Calculated properties

When InAlN2 (space group P3m1) (+0.8% biaxial strain in the (0001) plane) is calculated with GGA-PBEsol, the strain perpendicular to the (0001) plane is -0.469 %. When TlBiSeTe (space group R3m) (-2% biaxial strain in the (0001) plane) is calculated with GGA-PBEsol, the strain perpendicular to the (0001) plane is 2.423 %. When hexagonal close-packed Zn ((0001) plane strained biaxially by -2.4%) is calculated with GGA-PBEsol, the strain perpendicular to the (0001) plane is 8.221 %. We ran DFT-LDA on Al₅InSb₆ (space group P31m) ((0001) plane strained biaxially by -1%) and found that its strain perpendicular to the (0001) plane is 0.518 %.